Calculated properties

Formula  Space group  Case  Method  Result
HgCd<sub>2</sub>ZnSb<sub>4</sub>  P2<sub>1</sub>, no. 4  temperature: 600, bands: hse06, carriers: holes, doping: 19  perturbation theory (r²SCAN)  electronic contribution to the dielectric constant as entered in AMSET 25.1
Ba<sub>3</sub>MoN<sub>4</sub>  Pbca, no. 61  -  r²SCAN  density 5.44 g/cm^3; energy relative to the most stable decomposition products -62 meV per atom; cohesive energy per atom 4.95 eV per atom
Ba2PbIrO6  C2/m  -  r²SCAN  hull distance 32 meV per atom; cohesive energy per atom 4.98 eV per atom; density 8.03 g/cm^3; formation energy E<sub>f</sub> calculated with spin–orbit coupling (SOC) -1.849 eV per atom
AgFe<sub>3</sub>(SO<sub>4</sub>)<sub>2</sub>(OH)<sub>6</sub>  R-3m, no. 166  -  r²SCAN+U  magnetic moment 0.00 μ_B/atom
double perovskite Ba2MgUO6  -  neutral Ba vacancy, μ_Ba at the Ba-rich limit  r²SCAN  defect formation enthalpy ΔH<sub>f</sub> 9.29 eV
LaSc<sub>2</sub>MgPt<sub>2</sub>  P-3m1, no. 164  -  r²SCAN  incompressibility 75 GPa
Mo4PdAu  P2/m  (001) surface, slab: large  RPBE  E<sub>ad</sub> of H using RPBE 0.16 eV; DFT-RPBE CO adsorption energy -0.65 eV; E<sub>ads</sub>(H) − E<sub>ads</sub>(CO) (RPBE) 0.81 eV
half-Heusler zirconium nickel tin  -  In replacing Sn (InSn), in the growth that favours it most  r²SCAN with HSE06 band edges  ΔE<sub>f</sub>(q = 0) with the Fermi energy at the VBM 0.54 eV; ΔE<sub>f</sub>(q = -1) with the Fermi energy at the VBM 0.57 eV